Simulation summary

Crystal  Space group  System  Theory  Result
Mg12RuIn6  R-3  -  r2SCAN meta-GGA  ΔEf -0.09 eV/atom
gamma-H4NBr  -  +1.5% uniaxial strain along [100]  r²SCAN+D3(BJ)  strain energy per atom 0.181 meV per atom; uniaxial stress (tension positive) 0.340 GPa
wolframite-type WZnO4  -  -  HSE06 hybrid DFT  calculated smallest valence-to-conduction band gap at the same k-point 4.490 eV
Zn3Pt2NiLa3  P-62m  -  r2SCAN meta-GGA  N(EF) with SOC 0.69 per eV per atom; cohesive energy with SOC 4.18 eV/atom